{"formula": "zircon-type V2ThPbO8", "sg": "I-4m2", "xc": "r2SCAN meta-GGA", "distance to the next valence band [eV]": 1.10}
{"formula": "Ni3Pt4Sn", "sg": "I4/mmm", "case": "(101) surface, ending in Pt over Sn", "xc": "r2SCAN meta-GGA", "work function [eV]": 4.67}
{"formula": "Au5Pd2La4", "sg": "P2/m", "xc": "r2SCAN meta-GGA", "plasma frequency [eV]": 3.30, "rms Fermi velocity [×10⁵ m/s]": 4.03, "resistivity times mean free path [×10⁻¹⁶ Ω m²]": 19.3, "lowest plasma frequency [eV]": 3.10, "highest plasma frequency [eV]": 3.50, "resistivity times mean free path along best axis [×10⁻¹⁶ Ω m²]": 16.9}
{"formula": "bixbyite In2O3", "case": "zirconium–carbon complex (Zr(In)–C(O))", "xc": "r2SCAN meta-GGA", "remark": "C_O–Zr_In(+7) may not be converged", "metastable transition level above valence band (+7/+6) [eV]": 0.25}
{"formula": "NbTe2", "sg": "Fmm2", "xc": "r2SCAN+rVV10", "mean Bader basin volume (Nb) [Å³]": 16.0, "mean Bader basin volume (Te) [Å³]": 34.1}
{"formula": "LaRhPdAl2", "sg": "P4/nmm", "xc": "r2SCAN meta-GGA", "remark": "metallic, and in good metals electrons carry most of the heat", "bulk over shear modulus": 3.06, "longitudinal sound speed [km/s]": 4.79, "transverse sound speed [km/s]": 2.29, "mean sound speed [km/s]": 2.57, "Debye temperature [K]": 286, "minimum lattice thermal conductivity [W/(m K)]": 0.73}
{"formula": "Hg2Sn2SeTe3", "sg": "I4/mmm", "xc": "PET-OMAD-S (machine-learned potential)", "shear modulus (Hill average) [GPa]": 17.30, "Young's modulus (Hill average) [GPa]": 46.47, "elastic constant C11 [GPa]": 99.80, "elastic constant C12 [GPa]": 27.03, "elastic constant C13 [GPa]": 30.00, "elastic constant C33 [GPa]": 74.36}
{"formula": "SnO2", "sg": "Pbcn", "case": "positive charge carriers (holes)", "xc": "r2SCAN + spin-orbit coupling", "Seebeck coefficient at 300 K (doping 1e+18 per cm³) [μV/K]": 669, "Seebeck coefficient at 300 K (doping 1e+19 per cm³) [μV/K]": 470, "Seebeck coefficient at 300 K (doping 1e+20 per cm³) [μV/K]": 273, "Seebeck coefficient at 300 K (doping 1e+21 per cm³) [μV/K]": 93}
{"formula": "Co4Ir", "sg": "R-3m", "xc": "DFT-LDA", "remark": "doubtful: it includes the strain energy of another functional's geometry", "energy of formation [eV per atom]": 0.15}
{"formula": "Y3NbO7", "sg": "P-1", "case": "(210) surface, ending in 2 O over O, O, 2 O and O, from the bulk band edges", "xc": "HSE06 hybrid DFT", "surface electron affinity [eV]": 2.79}
{"formula": "Cu4PtCo", "sg": "P-3m1", "xc": "BEEF-vdW", "density of states within about 0.2 eV of the Fermi level [states/eV per atom]": 0.545, "spin polarisation near the Fermi level [%]": -42.17, "largest spin moment on one atom [μB]": 1.631}
{"formula": "PtSm2BaO5", "sg": "P4/mbm", "case": "nitrogen substituting for oxygen (N(O)), Wyck. 8k, x/a = 0.36, y/b = 0.86, z/c = 0.26", "xc": "r2SCAN with HSE06 band edges", "zero phonon line (electron capture at charge 0) [eV]": 2.26, "relaxation energy (electron capture at charge 0) [eV]": 0.69, "mean phonon energy (electron capture at charge 0) [meV]": 60, "lower bound on the Huang Rhys factor (electron capture at charge 0)": 11.5, "emission peak if radiative (electron capture at charge 0) [eV]": 1.57}